Crystal, Space group, Method, Remark, Formation enthalpy [eV/atom]
CaBi₂O₄, "R3̄m, #166", HSE06, doubtful: it includes the strain energy of another functional's geometry, -1.65
Mg₁₁Rh₄In₉, "Cmmm, #65", r2SCAN, -, -0.30
VHCl₄, "C2/c, #15", r2SCAN+U+rVV10, -, -1.14
Sc2InAl3As6, Pm, r2SCAN+SOC, doubtful: it includes the strain energy of another functional's geometry, -0.64
Ag₂SrSnSe₄, "I4̄2m, #121", LAK, doubtful: it includes the strain energy of another functional's geometry, -0.79
Ruddlesden–Popper bilayer strontium ruthenate, "Ccce, #68", r2SCAN, -, -2.23
AgIn₃, "Pm3̄m, #221", r2SCAN, -, -0.04
Nb₂CoSi₂, "Immm, #71", r2SCAN, -, -0.69